DFT results

compound; space group; system; theory; remark; result; experiment
TaFr2At6; I4/mmm; -; r2SCAN+rVV10; -; paramagnetic Curie–Weiss temperature -27 K; -
huntite-type thulium aluminium borate; -; holes; HSE06; The holes are so heavy that they may hop rather than move in bands, which the calculation assumes; "(S²σ/τ)_max at room temperature 3.3 ×10¹⁰ W/(m K² s); (S²σ/τ)_max at T = 600 K 7.1 ×10¹⁰ W/(m K² s); (S²σ/τ)_max at T = 900 K 12 ×10¹⁰ W/(m K² s)"; -
PbNa2GeSe4; Cm; (010) in-plane biaxial strain of +1.5%; HSE06; -; distance from germanium to the furthest atom in its first coordination sphere 2.408 Å; -
LaAs3O9; C222_1; -; r2SCAN; -; "electron DOS mass mde 0.66 m₀; effective density of states at the conduction band edge at room temperature 1.4e+19 cm^-3; CB1–CB2 separation 0.80 eV; hole mass 3.2 m₀; valence-band density-of-states effective mass 7.5 m₀; VB effective density of states at room temperature 5.1e+20 cm^-3"; -
Zn3Ga3Te2SeI3; P31m; -; rVV10; -; min. optical phonon freq. at Γ (imag. as negative) 41.00 cm⁻¹; -
Zn2HgCaTe4; I-4; -; PET-OMat-S (machine-learned potential); -; "min. optical phonon freq. at Γ (imag. as negative) 32.92 cm⁻¹; orientation-averaged phonon thermal conductivity at room temperature 0.882 W m-1 K-1; phonon thermal conductivity perpendicular to the c-axis at room temperature 0.974 W m-1 K-1; κL,c(300 K) 0.698 W m-1 K-1; average κL at room temperature (isotopically pure) 0.887 W m-1 K-1"; -
columbite-type nickel(II) metavanadate; -; (110) surface plane, outermost layer VO, subsurface O, from the bulk band edges; r2SCAN+U; -; surface ionization potential (IP) 8.42 eV; -
Au4CuMg2Sr; R-3m; -; r2SCAN; metallic, and in good metals electrons carry most of the heat; "ratio of bulk modulus to shear modulus 3.53; longitudinal acoustic velocity 3.05 km s⁻¹; shear wave velocity 1.38 km s⁻¹; vm 1.56 km s⁻¹; θ_Debye 170 K; minimum lattice thermal conductivity κ_min 0.43 W m-1 K-1"; -
manganese(II) metasilicate; I4_1/a; -; r2SCAN+U; -; "G 73.9 GPa; modulus of elasticity in tension 193 GPa; Poisson's ratio ν 0.31; mass per unit volume 4.31 g/cm3; bulk modulus under hydrostatic loading 167 GPa; universal anisotropy index A^U 0.16"; "density 4.32 g/cm³ (tetragonal garnet); MnSiO3 (clinopyroxene P21/c): bulk modulus 102 GPa"
ordered Hg0.5Cd0.5Se; I-42d; -; r2SCAN+rVV10; -; E_f -0.47 eV per atom; -
SrPbS2; R-3m; -; r2SCAN; -; "min. optical phonon freq. at Γ (imag. as negative) 52.73 cm⁻¹; orientation-averaged phonon thermal conductivity at room temperature 1.765 W m-1 K-1; phonon thermal conductivity perpendicular to the c-axis at room temperature 1.809 W m-1 K-1; κL,c(300 K) 1.676 W m-1 K-1; average κL at room temperature (isotopically pure) 1.768 W m-1 K-1"; -
ordered W0.5Mo0.5S2; Amm2; Ni at the W position (Ni_W), in the growth regime where the defect forms most readily; r2SCAN+rVV10 with HSE06 band edges; -; "ΔEf(q = +2) with the Fermi energy at the VBM 3.34 eV; ΔEf(q = +1) with the Fermi energy at the VBM 2.92 eV; ΔEf(q = 0) with the Fermi energy at the VBM 3.02 eV; ΔEf(q = -1) with the Fermi energy at the VBM 3.59 eV; ΔEf(q = -2) with the Fermi energy at the VBM 4.70 eV; ΔEf(q = -3) with the Fermi energy at the VBM 6.30 eV"; -